DFT results

crystal & symmetry & system & method & remark & result \\
\hline
ordered Mg$_{0.25}$Zn$_{0.75}$Se & I-42m, tetragonal & - & r2SCAN & - & F$_{vib}$(50 K) 30 meV per atom; F$_{vib}$(100 K) 25 meV per atom; F$_{vib}$(200 K) 5 meV per atom; F$_{vib}$(298 K) -27 meV per atom; F$_{vib}$(600 K) -166 meV per atom; F$_{vib}$(1000 K) -410 meV per atom \\
Sr$_2$CaBiO$_6$ & R-3, rhombohedral & - & HSE06 & - & computed band gap in one spin channel 4.22 eV \\
ZnSiO3 & Pbca & - & r2SCAN & - & isochoric specific heat capacity (298 K) 0.594 J/(g K) \\
δ-NbN(100)/SrTiO$_3$(100) & - & - & r²SCAN+rVV10 & - & shortest nearest-neighbor distance across the interface 2.08 Å; interface dipole barrier -0.629 eV \\
Ti$_2$Nb$_3$Pd & P-1, triclinic & - & r2SCAN & - & 45 component of the elastic stiffness tensor in Voigt notation 1.2 GPa; 46 component of the elastic stiffness tensor in Voigt notation -0.1 GPa; 56 component of the elastic stiffness tensor in Voigt notation -0.7 GPa \\
amorphous Ni59Ti25Nb9Zr7 & - & - & r2SCAN & a learned potential made the glass; this method failed its lab check & thermal conductivity at 100 K 1.88 W/(m K); thermal conductivity at 150 K 2.66 W/(m K); thermal conductivity at 200 K 3.37 W/(m K); thermal conductivity at 250 K 4.07 W/(m K); thermal conductivity at 400 K 6.14 W/(m K); thermal conductivity at 500 K 7.53 W/(m K) \\
NbRh & P2/m, monoclinic & - & r2SCAN & - & lightness (L*) 82; a* coordinate in CIELAB color space 1; b* value 2; C*$_{ab}$ 2 \\
Ca2MgPd3Sn4 & P-4m2 & 119Sn Mössbauer spectrum & r2SCAN & - & site-averaged isomer shift δ$_{IS}$ (CaSnO$_3$ or SnO$_2$ reference) 1.84 mm/s \\
Ba2InMoO6 & I4/mmm & - & r²SCAN+U & - & net spin moment 0.00 μB per atom \\
C$_6$H$_{12}$FeN$_8$O$_8$ & P-1, triclinic & - & r²SCAN+rVV10 & - & shear modulus G 10.9 GPa; Young modulus 28.5 GPa; Poisson's coefficient ν 0.31; ρ 1.93 g/cc; incompressibility K 17.0 GPa; elastic anisotropy index Aᵁ 8.7 \\
ScRuRhIn & Pmmm, orthorhombic & - & r2SCAN & - & 3d-projected electron count per Sc site in the occupied bands 1.7; normalized first moment of the occupied Sc 3d projected density of states about E$_F$ -2.24 eV; 4d-projected electron count per Ru site in the occupied bands 7.6; normalized first moment of the occupied Ru 4d projected density of states about E$_F$ -1.64 eV; 4d-projected electron count per Rh site in the occupied bands 8.5; normalized first moment of the occupied Rh 4d projected density of states about E$_F$ -2.26 eV \\
V on InAs(110) & - & - & r²SCAN with HSE06 band edges & this method failed a lab check: a barrier's change between two contacts on one III–V crystal; this method failed a lab check: a barrier's change between two nitrides or other such compounds on Si or Ge & n-type SBH -0.37 eV; p-type SBH 0.62 eV \\
Zr$_4$O & R-3, rhombohedral & - & r2SCAN & - & average interband ε₂ between 800 and 2500 nm 39 \\
Mg$_2$CdZn$_4$O$_7$ & Cm, monoclinic & neutral native Cd interstitial, 28-atom cell & HSE12s & - & computed largest gap near E$_F$ 2.281 eV; computed occupied-unoccupied gap 2.281 eV \\
Co$_3$CdN(100) surface & Pm-3m, cubic & - & r2SCAN & - & ΔE_H* (r2SCAN) -0.55 eV \\
Ca$_4$V$_2$O$_9$ & P2$_1$/c, monoclinic & - & r2SCAN & - & ρ 3.27 g/cc; energy above the convex hull of competing phases 34 meV per atom; cohesive energy (E$_{coh}$) 5.94 eV/atom \\
La2PdAs2 & P63/mmc & (10-13) surface & r2SCAN & - & WF 3.52 eV \\
AgSc$_{15}$O$_{16}$(SeO$_3$)$_8$ & P1, triclinic & - & r2SCAN & - & cell volume per atom 13.5 Å^3/atom \\
ordered HgSi$_{0.25}$Ge$_{0.75}$Te & P3m1, trigonal & -2.25% biaxial strain in the (0001) plane & HSE06 & - & computed bandgap energy 0.00 eV \\
NaSrNb$_2$O$_6$F & I-4m2, tetragonal & - & r2SCAN & - & 4d-projected electron count per Nb site in the occupied bands 2.5; occupied Nb 4d band centre relative to the VBM -3.79 eV; 2p-projected electron count per O site in the occupied bands 4.9; occupied O 2p band centre relative to the VBM -2.39 eV; 2p-projected electron count per F site in the occupied bands 5.7; occupied F 2p band centre relative to the VBM -4.14 eV \\
Ti$_2$NbV$_2$B$_6$ & Cmmm, orthorhombic & - & r2SCAN & - & average interband ε₂ between 800 and 2500 nm 38 \\
Zn$_{16}$ZrGe$_8$Si$_7$N$_{32}$ & P1, triclinic & - & r²SCANh & - & cell volume per atom 10.9 Å^3/atom \\
ordered GaTe$_{0.5}$S$_{0.5}$ & P6$_3$mc, hexagonal & +2.4% biaxial strain in the (0001) plane, other dimensions held & MACE-MPA-0+D3(BJ) (machine-learned potential) & without LO-TO splitting & highest phonon wavenumber at q = 0 (without LO–TO splitting) 273 cm^-1 \\
Th$_2$In & I4/mcm, tetragonal & - & r2SCAN & metallic, and in good metals electrons carry most of the heat & ratio of bulk modulus to shear modulus 2.43; speed of sound (longitudinal) 3.19 km s⁻¹; shear sound velocity 1.64 km s⁻¹; Debye-averaged speed of sound 1.84 km s⁻¹; Θ$_D$ 175 K; κ$_L$,min 0.37 W/(m K) \\